First-principles data

With r²SCAN shifted to the HSE06 gap, we obtain for Pm6WO12 [R-3] (remark: 4f levels left out) an onset of direct absorption at 1 per μm of 4.47 eV, a computed onset above band gap of 0.07 eV, an onset of direct absorption at 10 per μm of 4.98 eV, a direct absorption at 589 nm of 0.00 per μm and an efficiency of an ideal solar cell 0.5 μm thick by direct absorption of 0.0 %.

With r²SCAN+rVV10 shifted to the HSE06 gap, we obtain for I4 La1 Na1 [P2/m] an onset of direct absorption at 1 per μm of 3.64 eV, a computed onset above band gap of 0.31 eV, an onset of direct absorption at 10 per μm of 4.14 eV, a direct absorption at 589 nm of 0.00 per μm and an efficiency of an ideal solar cell 0.5 μm thick by direct absorption of 0.9 %.

With r²SCAN+rVV10 shifted to the HSE06 gap, we obtain for C17H19ClO [P-1] an onset of direct absorption at 1 per μm of 5.17 eV, a computed onset above band gap of 0.05 eV, an onset of direct absorption at 10 per μm of 5.20 eV, a direct absorption at 589 nm of 0.00 per μm and an efficiency of an ideal solar cell 0.5 μm thick by direct absorption of 0.0 %.

Calculations on Na3Ca2PaO6 [C2/m] with r²SCAN shifted to the HSE06 gap yield an onset of direct absorption at 1 per μm of 5.53 eV, a computed onset above band gap of 0.09 eV, an onset of direct absorption at 10 per μm of 6.49 eV, a direct absorption at 589 nm of 0.00 per μm and an efficiency of an ideal solar cell 0.5 μm thick by direct absorption of 0.0 %.

Calculations on As1 Be1 Cs1 O4 [Pna2_1] with r²SCAN shifted to the HSE06 gap yield an onset of direct absorption at 1 per μm of 7.01 eV, a computed onset above band gap of 0.85 eV, an onset of direct absorption at 10 per μm of 7.37 eV, a direct absorption at 589 nm of 0.00 per μm and an efficiency of an ideal solar cell 0.5 μm thick by direct absorption of 0.0 %.

With r²SCAN shifted to the HSE06 gap, we obtain for Cs2 H9 Re1 [P-62m] an onset of direct absorption at 1 per μm of 6.09 eV, a computed onset above band gap of 0.18 eV, an onset of direct absorption at 10 per μm of 6.29 eV, a direct absorption at 589 nm of 0.00 per μm and an efficiency of an ideal solar cell 0.5 μm thick by direct absorption of 0.0 %.

Calculations on H4 Se1 Si1 [Amm2] with r²SCAN+rVV10 shifted to the HSE06 gap yield an onset of direct absorption at 1 per μm of 4.93 eV, a computed onset above band gap of 0.83 eV, an onset of direct absorption at 10 per μm of 5.72 eV, a direct absorption at 589 nm of 0.00 per μm and an efficiency of an ideal solar cell 0.5 μm thick by direct absorption of 0.0 %.

With r²SCAN shifted to the HSE06 gap, we obtain for LaCmO2Cl2 [P4mm] an onset of direct absorption at 1 per μm of 5.86 eV, a computed onset above band gap of 0.24 eV, an onset of direct absorption at 10 per μm of 5.95 eV, a direct absorption at 589 nm of 0.00 per μm and an efficiency of an ideal solar cell 0.5 μm thick by direct absorption of 0.0 %.

With r²SCAN+rVV10 shifted to the HSE06 gap, we obtain for C32H28Cu2N4O12 [P-1] an onset of direct absorption at 1 per μm of 4.03 eV, a computed onset above band gap of 0.03 eV, an onset of direct absorption at 10 per μm of 5.76 eV, a direct absorption at 589 nm of 0.00 per μm and an efficiency of an ideal solar cell 0.5 μm thick by direct absorption of 0.0 %.

With r²SCAN shifted to the HSE06 gap, we obtain for silver fluorosulfonate [P2_1] an onset of direct absorption at 1 per μm of 5.47 eV, a computed onset above band gap of 1.07 eV, an onset of direct absorption at 10 per μm of 8.07 eV, a direct absorption at 589 nm of 0.00 per μm and an efficiency of an ideal solar cell 0.5 μm thick by direct absorption of 0.0 %.

Calculations on SrCaMgCl6 [P-31c] with r²SCAN+rVV10 shifted to the HSE06 gap yield an onset of direct absorption at 1 per μm of 7.02 eV, a computed onset above band gap of 0.15 eV, an onset of direct absorption at 10 per μm of 7.49 eV, a direct absorption at 589 nm of 0.00 per μm and an efficiency of an ideal solar cell 0.5 μm thick by direct absorption of 0.0 %.

With r²SCAN+U+rVV10 shifted to the HSE06 gap, we obtain for C6H12CaCoO12 [C2/c] an onset of direct absorption at 1 per μm of 5.41 eV, a computed onset above band gap of 0.49 eV, an onset of direct absorption at 10 per μm of 6.73 eV, a direct absorption at 589 nm of 0.00 per μm and an efficiency of an ideal solar cell 0.5 μm thick by direct absorption of 0.0 %.

Calculations on Bi1 Cl5 O20 Rb2 [P-1] with r²SCAN shifted to the HSE06 gap yield an onset of direct absorption at 1 per μm of 6.13 eV, a computed onset above band gap of 0.05 eV, an onset of direct absorption at 10 per μm of 6.40 eV, a direct absorption at 589 nm of 0.00 per μm and an efficiency of an ideal solar cell 0.5 μm thick by direct absorption of 0.0 %.

With r²SCAN shifted to the HSE06 gap, we obtain for O4 Rb2 Sb1 Tl1 [I-4] an onset of direct absorption at 1 per μm of 3.88 eV, a computed onset above band gap of 0.19 eV, an onset of direct absorption at 10 per μm of 3.90 eV, a direct absorption at 589 nm of 0.00 per μm and an efficiency of an ideal solar cell 0.5 μm thick by direct absorption of 0.1 %.

With r²SCAN shifted to the HSE06 gap, we obtain for La1 O6 Ra2 Ta1 [C2/m] an onset of direct absorption at 1 per μm of 5.23 eV, a computed onset above band gap of 0.24 eV, an onset of direct absorption at 10 per μm of 5.88 eV, a direct absorption at 589 nm of 0.00 per μm and an efficiency of an ideal solar cell 0.5 μm thick by direct absorption of 0.0 %.

Calculations on Ac3 Cr1 Ga2 O9 [P-3m1] with r²SCAN+U shifted to the HSE06 gap yield an onset of direct absorption at 1 per μm of 5.84 eV, a computed onset above band gap of 1.23 eV, an onset of direct absorption at 10 per μm of 6.30 eV, a direct absorption at 589 nm of 0.00 per μm and an efficiency of an ideal solar cell 0.5 μm thick by direct absorption of 0.0 %.

Calculations on F6 K1 Na1 Pa1 [P-3] with r²SCAN shifted to the HSE06 gap yield an onset of direct absorption at 1 per μm of 4.12 eV, a computed onset above band gap of 0.70 eV, an onset of direct absorption at 10 per μm of 7.08 eV, a direct absorption at 589 nm of 0.00 per μm and an efficiency of an ideal solar cell 0.5 μm thick by direct absorption of 0.2 %.

Calculations on F6 La1 Li1 Sr1 [P3] with r²SCAN shifted to the HSE06 gap yield an onset of direct absorption at 1 per μm of 9.74 eV, a computed onset above band gap of 0.01 eV, an onset of direct absorption at 10 per μm of 9.85 eV, a direct absorption at 589 nm of 0.00 per μm and an efficiency of an ideal solar cell 0.5 μm thick by direct absorption of 0.0 %.

With r²SCAN shifted to the HSE06 gap, we obtain for Ce2 Cl2 O17 Te7 [P2/c] an onset of direct absorption at 1 per μm of 2.87 eV, a computed onset above band gap of 0.12 eV, an onset of direct absorption at 10 per μm of 3.19 eV, a direct absorption at 589 nm of 0.00 per μm and an efficiency of an ideal solar cell 0.5 μm thick by direct absorption of 6.2 %.

With r²SCAN shifted to the HSE06 gap, we obtain for C2 Na2 O6 Sr1 [R-3] an onset of direct absorption at 1 per μm of 7.01 eV, a computed onset above band gap of 0.88 eV, an onset of direct absorption at 10 per μm of 8.16 eV, a direct absorption at 589 nm of 0.00 per μm and an efficiency of an ideal solar cell 0.5 μm thick by direct absorption of 0.0 %.

With r²SCAN shifted to the HSE06 gap, we obtain for lanthanum oxide fluoride [Pnma] an onset of direct absorption at 1 per μm of 6.56 eV, a computed onset above band gap of 0.06 eV, an onset of direct absorption at 10 per μm of 6.63 eV, a direct absorption at 589 nm of 0.00 per μm and an efficiency of an ideal solar cell 0.5 μm thick by direct absorption of 0.0 %.

Calculations on CrOF [P21/m] with r²SCAN+U shifted to the HSE06 gap yield an onset of direct absorption at 1 per μm of 3.60 eV, a computed onset above band gap of 0.12 eV, an onset of direct absorption at 10 per μm of 4.28 eV, a direct absorption at 589 nm of 0.00 per μm and an efficiency of an ideal solar cell 0.5 μm thick by direct absorption of 0.9 %.

Calculations on Cs2C3HO3N3·2H2O [Imm2] with r²SCAN shifted to the HSE06 gap yield an onset of direct absorption at 1 per μm of 6.42 eV, a computed onset above band gap of 0.44 eV, an onset of direct absorption at 10 per μm of 6.49 eV, a direct absorption at 589 nm of 0.00 per μm and an efficiency of an ideal solar cell 0.5 μm thick by direct absorption of 0.0 %.

Calculations on Ag1 Ba1 H4 Na1 [P3m1] with r²SCAN shifted to the HSE06 gap yield an onset of direct absorption at 1 per μm of 3.65 eV, a computed onset above band gap of 0.37 eV, an onset of direct absorption at 10 per μm of 3.67 eV, a direct absorption at 589 nm of 0.00 per μm and an efficiency of an ideal solar cell 0.5 μm thick by direct absorption of 0.6 %.

With r²SCAN shifted to the HSE06 gap, we obtain for Sc6PuO12 [R-3] an onset of direct absorption at 1 per μm of 2.89 eV, a computed onset above band gap of 0.09 eV, an onset of direct absorption at 10 per μm of 4.59 eV, a direct absorption at 589 nm of 0.00 per μm and an efficiency of an ideal solar cell 0.5 μm thick by direct absorption of 2.1 %.

With r²SCAN shifted to the HSE06 gap, we obtain for Au1 S2 Y1 [Pnma] an onset of direct absorption at 1 per μm of 3.36 eV, a computed onset above band gap of 0.32 eV, an onset of direct absorption at 10 per μm of 3.71 eV, a direct absorption at 589 nm of 0.00 per μm and an efficiency of an ideal solar cell 0.5 μm thick by direct absorption of 1.9 %.

Calculations on Ba1 O12 P4 Rb2 [I-4] with r²SCAN shifted to the HSE06 gap yield an onset of direct absorption at 1 per μm of 8.30 eV, a computed onset above band gap of 0.90 eV, an onset of direct absorption at 10 per μm of 8.90 eV, a direct absorption at 589 nm of 0.00 per μm and an efficiency of an ideal solar cell 0.5 μm thick by direct absorption of 0.0 %.

Calculations on Aurivillius-phase SrBi2Ta2O9 [Cmc21] with r²SCAN shifted to the HSE06 gap yield an onset of direct absorption at 1 per μm of 4.49 eV, a computed onset above band gap of 0.72 eV, an onset of direct absorption at 10 per μm of 5.06 eV, a direct absorption at 589 nm of 0.00 per μm and an efficiency of an ideal solar cell 0.5 μm thick by direct absorption of 0.0 %.

With r²SCAN shifted to the HSE06 gap, we obtain for Cd1 O6 Pu1 Sc1 [P-31c] an onset of direct absorption at 1 per μm of 3.08 eV, a computed onset above band gap of 0.32 eV, an onset of direct absorption at 10 per μm of 3.25 eV, a direct absorption at 589 nm of 0.00 per μm and an efficiency of an ideal solar cell 0.5 μm thick by direct absorption of 4.0 %.

Calculations on lanthanum(III) phosphate [I4_1/amd] with r²SCAN shifted to the HSE06 gap yield an onset of direct absorption at 1 per μm of 7.40 eV, a computed onset above band gap of 0.10 eV, an onset of direct absorption at 10 per μm of 7.55 eV, a direct absorption at 589 nm of 0.00 per μm and an efficiency of an ideal solar cell 0.5 μm thick by direct absorption of 0.0 %.

With r²SCAN+rVV10 shifted to the HSE06 gap, we obtain for C32H24N2O8Rh2 [C2/m] an onset of direct absorption at 1 per μm of 2.89 eV, a computed onset above band gap of 0.00 eV, an onset of direct absorption at 10 per μm of 2.89 eV, a direct absorption at 589 nm of 0.00 per μm and an efficiency of an ideal solar cell 0.5 μm thick by direct absorption of 5.2 %.

Calculations on Ge1 Li2 O6 Rh2 [C2/m] with r²SCAN shifted to the HSE06 gap yield an onset of direct absorption at 1 per μm of 3.89 eV, a computed onset above band gap of 0.17 eV, an onset of direct absorption at 10 per μm of 4.05 eV, a direct absorption at 589 nm of 0.00 per μm and an efficiency of an ideal solar cell 0.5 μm thick by direct absorption of 0.1 %.